DFT results

LiBr<sub>2</sub>F (space group No. 123); WC; unit cell volume (4 atoms): 87.46 Å³; volume per atom: 21.86 Å³
Ru<sub>2</sub>NiPtSi<sub>2</sub> (space group No. 123); GGA-PBEsol; volume of the unit cell: 75.57 Å³; number of formula units Z: 1; volume per atom: 12.60 Å³
TaNiCo<sub>4</sub> (space group No. 216); HSE; volume of the conventional unit cell (24 atoms): 294.7 Å³
ZrPt<sub>4</sub>Au<sub>4</sub> (space group No. 139); r²SCAN; unit cell volume: 300.9 Å³; number of formula units Z: 2